formula	functional	ε$_{2}$ at 0.5 eV excluding the intraband (Drude) term	ε$_{2}$ at 0.75 eV excluding the intraband (Drude) term	ε$_{2}$ at 1 eV excluding the intraband (Drude) term	ε$_{2}$ at 1.25 eV excluding the intraband (Drude) term	ε$_{2}$ at 1.5 eV excluding the intraband (Drude) term	ε$_{2}$ at 2 eV excluding the intraband (Drude) term
perovskite calcium ruthenium trioxide	r2SCAN	23	7.0	3.2	1.3	0.63	1.5